Simulation summary

GGA-PBEsol predicts that La$_{4}$As$_{3}$ [I$\bar{4}$3d] has a unit cell volume (28 atoms) of 749.3 Å³.